According to r2SCAN, the (100) surface of BaSr2RhO5 in Immm (3.8 Å film) has a magnetization M of 0.11 μ_B/atom.

According to r2SCAN+U, MnPd3O6 in Cmmm has a magnetization M of 0.00 μ_B/atom.